Computed values

AgYSrS₃ [No. 62] by r²SCAN → main component Vzz of the EFG tensor at Ag 3.34 ×10²¹ V/m², quadrupole asymmetry parameter for silver 0.64, main component Vzz of the EFG tensor at Sr -1.54 ×10²¹ V/m², quadrupole asymmetry parameter for strontium 0.97, absolute value of the nuclear quadrupole coupling constant of strontium 11.4 MHz, Sr NQR frequency ν_NQR (highest line) 1.74 MHz
MgEuBaAs₂ [No. 36] by r2SCAN+rVV10 → main component Vzz of the EFG tensor at Ba 8.13 ×10²¹ V/m², quadrupole asymmetry parameter for barium 0.68, absolute value of the nuclear quadrupole coupling constant of barium 46.4 MHz, Ba NQR frequency ν_NQR (highest line) 24.9 MHz, main component Vzz of the EFG tensor at Eu 9.23 ×10²¹ V/m², quadrupole asymmetry parameter for europium 0.15
Ga₈RhMg₂ [No. 123] by r²SCAN → main component Vzz of the EFG tensor at Mg 0.44 ×10²¹ V/m², quadrupole asymmetry parameter for magnesium 0.00, absolute value of the nuclear quadrupole coupling constant of magnesium 2.10 MHz, Mg NQR frequency ν_NQR (highest line) 0.629 MHz
Au₂La₆NS [No. 14] by r2SCAN+rVV10 → main component Vzz of the EFG tensor at N 1.16 ×10²¹ V/m², quadrupole asymmetry parameter for nitrogen 0.17, absolute value of the nuclear quadrupole coupling constant of nitrogen 0.571 MHz, N NQR frequency ν_NQR (highest line) 0.453 MHz, main component Vzz of the EFG tensor at S -0.64 ×10²¹ V/m², quadrupole asymmetry parameter for sulfur 0.76
In₁₂PtY₄ [No. 229] by r²SCAN → main component Vzz of the EFG tensor at Y 4.28 ×10²¹ V/m², quadrupole asymmetry parameter for yttrium 0.00, main component Vzz of the EFG tensor at Pt 0.00 ×10²¹ V/m²
Sc3WO7 [C2221] by r2SCAN+U → main component Vzz of the EFG tensor at W -20.3 ×10²¹ V/m², quadrupole asymmetry parameter for tungsten 0.24
Na2WTe4O12 [C2/c] by r²SCAN → main component Vzz of the EFG tensor at Na 1.00 ×10²¹ V/m², quadrupole asymmetry parameter for sodium 0.67, absolute value of the nuclear quadrupole coupling constant of sodium 2.52 MHz, Na NQR frequency ν_NQR (highest line) 1.35 MHz, main component Vzz of the EFG tensor at W -9.77 ×10²¹ V/m², quadrupole asymmetry parameter for tungsten 0.60
AlNiCuF₆ [No. 163] by r2SCAN+U → main component Vzz of the EFG tensor at Cu -0.125 ×10²¹ V/m², quadrupole asymmetry parameter for copper 0.00, absolute value of the nuclear quadrupole coupling constant of copper 0.666 MHz, Cu NQR frequency ν_NQR (highest line) 0.333 MHz, main component Vzz of the EFG tensor at Ni 0.52 ×10²¹ V/m², quadrupole asymmetry parameter for nickel 0.00